DFT results

r2SCAN+U gives orthorhombic DyNiSO$_7$H$_3$ [Pnma] a mean-field transition temperature T$_{MF}$ without 4f moments of 28 K and a Curie-Weiss temperature Θ$_{CW}$ (4f moments not included) of -27 K.